First-principles data

P4/nmm SnO(001) on I41/a BaWO4(001) by r²SCAN+rVV10 with HSE06 band edges -> valence band offset E$_v$(film) − E$_v$(substrate) 3.90 eV, conduction band offset E$_c$(film) − E$_c$(substrate) -2.08 eV